Calculated properties

At the r²SCAN level, Hf3Co2Ga4 (P-6, no. 174) shows an elastic constant (C11) of 240 GPa, an elastic constant (C12) of 88.0 GPa, an elastic constant (C13) of 121 GPa, an elastic constant (C33) of 201 GPa and an elastic constant (C44) of 109 GPa.

According to HSE06+D3(BJ), C20H10N4O2 (P-1, no. 2) has a computed smallest direct gap of 1.858 eV and a hole mass (harmonic mean over directions) of 2.915 m_e.

According to r²SCAN, MnB (Cmcm, no. 63) has a shear modulus of 197 GPa and a Young's modulus of 469 GPa.

At the r2SCAN+rVV10 level, YAg5Te4 (P2/c, no. 13) shows a net magnetic moment of 0.00 μB/atom.